monoclinic AgP3Se6 (#5) / r2SCAN+rVV10 / formation energy relative to the convex hull 13 meV/atom / E_coh per atom 3.08 eV atom⁻¹ / mass density 4.69 g/cm³
monoclinic Pa2Mn3O8 (#12) / r2SCAN+U / formation energy relative to the convex hull 92 meV/atom / mass density 7.24 g/cm³ / formation energy per atom including spin-orbit coupling -2.999 eV atom⁻¹